Computed values

PBEsol against the same structure gives Ca2PtAu [Fm-3m, cubic] (compare: structure) an energy in PBEsol above the lower structure in its try's report of 29 meV per atom.
PBEsol against the same structure gives BaMg2Sb2 [I4/mmm, tetragonal] (compare: structure) an energy in PBEsol above the lower structure in its try's report of 29 meV per atom.
PBEsol against the same structure predicts that AlAsO4 [Cmmm, orthorhombic] (compare: structure) has an energy in PBEsol above the lower structure in its try's report of -38 meV per atom.